First-principles data

Q: What does r2SCAN meta-GGA give for La2Ir4GaSi3 (#115)?
A: The computed band gap with spin-orbit coupling is 0.00 eV.

Q: What does r2SCAN meta-GGA give for MnPt2Ag (P4/mmm)?
A: The electrons per atom (filled shells, Mn 3d) is 5.5, the band centre from the Fermi level (filled shells, Mn 3d) is -3.06 eV, the electrons per atom (filled shells, Pt 5d) is 9.1, the band centre from the Fermi level (filled shells, Pt 5d) is -3.02 eV, the electrons per atom (filled shells, Ag 4d) is 9.8 and the band centre from the Fermi level (filled shells, Ag 4d) is -4.38 eV.